Formula; Space group; Functional; Transport electron phonon coupling (carriers by spin, minority)
Co8Ir; I4/mmm; DFT-PBEsol; 0.90